First-principles data

r2SCAN, quasi-harmonic to first order, at constant pressure predicts that monoclinic SrS<sub>2</sub> (C2/c) has a r2SCAN-calculated heat capacity Cp at 300 K of 70.5 J/(mol K).
r2SCAN, quasi-harmonic to first order, at constant pressure, with the electrons' part, if any gives hexagonal Ag<sub>7</sub>Sn (P-6m2) a r2SCAN-calculated heat capacity Cp at 300 K of 208.0 J/(mol K).